First-principles data

CrSiO3 (No. 62) | r²SCAN+U | calculated least direct gap 3.10 eV
UCrO6 (No. 66), spin-unpolarized | r²SCAN+U | calculated least direct gap 2.10 eV
BaPbW2O8 (I-4m2) | r²SCAN | calculated least direct gap 5.00 eV
CaAlTaO5 (C2/c) | HSE06 | calculated least direct gap 5.69 eV | density 5.38 g/cm³ | energy above competing phases -7 meV/atom
half-Heusler AlLiSi | r²SCAN | calculated least direct gap 1.96 eV
LiBaAs (P-6m2) | HSEsol | calculated least direct gap 1.13 eV | density 4.62 g/cm³ | energy above competing phases 44 meV/atom
PtNa2O2 (No. 71) | HSE06 | calculated least direct gap 3.26 eV
HfCaO3 (No. 161) | HSE06 | calculated least direct gap 6.43 eV | density 6.79 g/cm³ | energy above competing phases 12 meV/atom
Ca4LiB3N6 (No. 229) | HSE06 | calculated least direct gap 4.19 eV
CaMgZnAs2 (P2/m) | r²SCAN | calculated least direct gap 1.21 eV
Sn6SiO8 (No. 216) | HSE06 | calculated least direct gap 2.44 eV
ScNaK2Br6 (No. 14) | HSE06 | calculated least direct gap 4.80 eV